Simulation summary

[PET-OMat-S (machine-learned potential)] orthorhombic Pt1 Sn1 Te4 in Imma: heat of formation = -0.27 eV per atom
[r²SCAN+D3(BJ)] monoclinic Bi1 S1 Sb1 Se2 in Cm: electron effective mass m* = 0.20 m_0
[DFT (r2SCAN)] rhombohedral B2 Ba1 O6 Y1 in R-3: electronic DOS at the Fermi energy = 0.56 per eV per atom
[DFT (r2SCAN)] CdZnTe2(110) with a Cu overlayer: interface energy = 0.97 J m⁻²